Computed values

| compound | method | out-of-plane interlayer force constant per unit area [GPa/nm] | k<sub>s</sub> [GPa/nm] | interlayer gap d<sub>gap</sub> (nucleus to nucleus) [Å] |
|---|---|---|---|---|
| bilayer PtTe2 | r2SCAN+rVV10 | 91.4 | 64.1 | 2.61 |